First-principles data

formula & space group & theory & result \\
\hline
AgAsO$_3$ & Pnn2, no. 34 & hybrid DFT (HSE06) & calculated least direct gap 1.44 eV \\
LuPSe$_4$ & P$\bar{1}$, no. 2 & hybrid DFT (HSE06) & calculated least direct gap 2.03 eV; calculated band gap with spin-orbit coupling 1.92 eV \\
C$_7$H$_4$O$_2$SZn & C2/c, no. 15 & hybrid DFT (HSE06) & calculated least direct gap 3.71 eV; calculated band gap with spin-orbit coupling 3.71 eV \\
NaMg$_2$MnBr$_8$ & P2/m, no. 10 & hybrid DFT (HSE06) & calculated least direct gap 1.21 eV \\
As3 Cs1 Zn4 & P4/mmm, No. 123 & hybrid DFT (HSE06) & calculated least direct gap 0.59 eV; calculated band gap with spin-orbit coupling 0.48 eV; calculated least direct gap with spin-orbit coupling 0.48 eV \\
Cd$_4$Te$_3$Se & I$\bar{4}$2m, no. 121 & hybrid DFT (HSE06) & calculated least direct gap 1.48 eV; calculated band gap with spin-orbit coupling 1.22 eV \\
CeSbO4Cl & C2/m & hybrid DFT (HSE06) & calculated least direct gap 2.90 eV; calculated band gap with spin-orbit coupling 2.78 eV; calculated least direct gap with spin-orbit coupling 2.80 eV \\
Co(SO4)F & P-1 & hybrid DFT (HSE06) & calculated least direct gap 2.64 eV \\
YNbPt$_2$Sn$_2$ & Pmn2$_1$, no. 31 & hybrid DFT (HSE06) & calculated least direct gap 1.25 eV; calculated band gap with spin-orbit coupling 0.93 eV; calculated least direct gap with spin-orbit coupling 1.16 eV \\
Cs$_2$TiBr$_4$ & I4/mmm, no. 139 & hybrid DFT (HSE06) & calculated least direct gap 2.80 eV \\
Na$_3$(CO$_3$)F & R$\bar{3}$c, no. 167 & DFT (r2SCAN) & calculated least direct gap 5.14 eV \\
Al2Rh4O9 & P-3c1 & hybrid DFT (HSE06) & calculated least direct gap 3.16 eV; calculated band gap with spin-orbit coupling 3.10 eV; density 6.89 g/cm³; energy above competing phases 68 meV/atom \\